First-principles data

Ga1 Ti1 V1 (P4/nmm, #129) was studied in DFT (r2SCAN), where its interband part of Im ε(ω) at a photon energy of 3 eV equals 17 and its interband part of Im ε(ω) at a photon energy of 5 eV equals 8.6.
Within DFT (r2SCAN), Mg2 Pd5 Si2 Sn1 (P4/mbm, #127) is found to have an interband part of Im ε(ω) at a photon energy of 3 eV of 8.2 and an interband part of Im ε(ω) at a photon energy of 5 eV of 6.6.
Within DFT (r2SCAN), Fe1 Mo1 Ni2 (I4/mmm, #139) is found to have an interband part of Im ε(ω) at a photon energy of 3 eV of 31 and an interband part of Im ε(ω) at a photon energy of 5 eV of 7.6.
Within DFT (r2SCAN), As4 Hf1 Sr2 Zr1 (P2/m, #10) is found to have an interband part of Im ε(ω) at a photon energy of 0.5 eV of 1.4, an interband part of Im ε(ω) at a photon energy of 0.75 eV of 0.63, an interband part of Im ε(ω) at a photon energy of 1 eV of 7.5, an interband part of Im ε(ω) at a photon energy of 1.25 eV of 21, an interband part of Im ε(ω) at a photon energy of 1.5 eV of 20 and an interband part of Im ε(ω) at a photon energy of 2 eV of 14.
Au1 Nb1 Pd2 (Pm, #6) was studied in DFT (r2SCAN), where its interband part of Im ε(ω) at a photon energy of 3 eV equals 24 and its interband part of Im ε(ω) at a photon energy of 5 eV equals 8.0.
Within DFT (r2SCAN), Cr1 Fe7 (Fm-3m, #225) is found to have an interband part of Im ε(ω) at a photon energy of 3 eV of 15 and an interband part of Im ε(ω) at a photon energy of 5 eV of 7.2.
LaYMo2C3 (Cm) was studied in DFT (r2SCAN), where its interband part of Im ε(ω) at a photon energy of 3 eV equals 13 and its interband part of Im ε(ω) at a photon energy of 5 eV equals 10.
body-centered cubic Hg was studied in DFT (r2SCAN), where its interband part of Im ε(ω) at a photon energy of 0.5 eV equals 0.00, its interband part of Im ε(ω) at a photon energy of 0.75 eV equals 0.00, its interband part of Im ε(ω) at a photon energy of 1 eV equals 0.00, its interband part of Im ε(ω) at a photon energy of 1.25 eV equals 0.11, its interband part of Im ε(ω) at a photon energy of 1.5 eV equals 9.7 and its interband part of Im ε(ω) at a photon energy of 2 eV equals 28.
Al1 Ga2 Pt4 Y1 (R-3m, #166) was studied in DFT (r2SCAN), where its interband part of Im ε(ω) at a photon energy of 3 eV equals 7.0 and its interband part of Im ε(ω) at a photon energy of 5 eV equals 7.5.
Ca1 Cu1 Ga2 Pt1 (P4/nmm, #129) was studied in DFT (r2SCAN), where its interband part of Im ε(ω) at a photon energy of 3 eV equals 5.1 and its interband part of Im ε(ω) at a photon energy of 5 eV equals 6.4.
Pd5PtSn2 (Pbam) was studied in DFT (r2SCAN), where its interband part of Im ε(ω) at a photon energy of 3 eV equals 13 and its interband part of Im ε(ω) at a photon energy of 5 eV equals 6.3.
B2 Ca1 Co2 N1 (I4/mmm, #139) was studied in DFT (r2SCAN), where its interband part of Im ε(ω) at a photon energy of 0.5 eV equals 43, its interband part of Im ε(ω) at a photon energy of 0.75 eV equals 22, its interband part of Im ε(ω) at a photon energy of 1 eV equals 22, its interband part of Im ε(ω) at a photon energy of 1.25 eV equals 21, its interband part of Im ε(ω) at a photon energy of 1.5 eV equals 23 and its interband part of Im ε(ω) at a photon energy of 2 eV equals 19.
Within DFT (r2SCAN), Au5 Cd1 Li2 (I4/mmm, #139) is found to have an interband part of Im ε(ω) at a photon energy of 0.5 eV of 64, an interband part of Im ε(ω) at a photon energy of 0.75 eV of 34, an interband part of Im ε(ω) at a photon energy of 1 eV of 20, an interband part of Im ε(ω) at a photon energy of 1.25 eV of 12, an interband part of Im ε(ω) at a photon energy of 1.5 eV of 8.2 and an interband part of Im ε(ω) at a photon energy of 2 eV of 4.9.
Within DFT (r2SCAN), Al3 Pt2 Sr1 (C2/m, #12) is found to have an interband part of Im ε(ω) at a photon energy of 3 eV of 6.0 and an interband part of Im ε(ω) at a photon energy of 5 eV of 5.7.
Al4 Si3 Sr2 Zn1 (P-4m2, #115) was studied in DFT (r2SCAN), where its interband part of Im ε(ω) at a photon energy of 0.5 eV equals 24, its interband part of Im ε(ω) at a photon energy of 0.75 eV equals 30, its interband part of Im ε(ω) at a photon energy of 1 eV equals 28, its interband part of Im ε(ω) at a photon energy of 1.25 eV equals 21, its interband part of Im ε(ω) at a photon energy of 1.5 eV equals 18 and its interband part of Im ε(ω) at a photon energy of 2 eV equals 23.
Within DFT (r2SCAN), Al2 Cu2 Ir1 Ni1 Ti2 (P-4m2, #115) is found to have an interband part of Im ε(ω) at a photon energy of 3 eV of 14 and an interband part of Im ε(ω) at a photon energy of 5 eV of 11.